crystal  space group  method  remark  result
GaAlTeS  No. 156  rev-vdW-DF2  -  volume of the unit cell (4 atoms) 104.8 Å³
CaB₆ (calcium boride)  No. 221  PET-OMAD-S (machine-learned potential)  -  volume of the conventional unit cell (7 atoms) 70.36 Å³; volume per atom 10.05 Å³
Ge3Si5  R3m  PET-MAD-S 1.6 (machine-learned potential)  -  unit-cell volume (hexagonal axes, 24 atoms) 505.7 Å³
ZrPdGa  No. 194  HSE  -  unit-cell volume 102.3 Å³; number of formula units Z 2; volume per atom 17.05 Å³
CuZn₂InSe₄  No. 121  r2SCAN+rVV10  -  volume of the unit cell 372.8 Å³; number of atoms in the cell 16; volume per atom 23.30 Å³
α-ThSi2-type strontium disilicide  -  r²SCAN  -  volume of the unit cell (Z = 4) 273.4 Å³
CdThMo₃O₁₂  No. 176  r²SCAN  -  unit-cell volume (Z = 2) 532.4 Å³
Br₂Cl₃F₃  No. 8  DFT-LDA  doubtful: it relaxed to a cell whose proportions differ from the given one's by over 8%  unit-cell volume 300.9 Å³; number of atoms in the cell 16
FrNaLiP  Pmn21  GGA-PBEsol  -  unit-cell volume (8 atoms) 227.3 Å³
PtAsTe  Pmn21  MACE-MPA-0 (machine-learned potential)  -  unit cell volume 135.1 Å³; number of formula units Z 2
NaNbN2  R-3m  r²SCAN  -  cell volume V (hexagonal axes) 142.5 Å³; number of atoms in the cell 12
Li3TaNb2Co3Al3  Imm2  HSE  -  volume of the unit cell (24 atoms) 305.5 Å³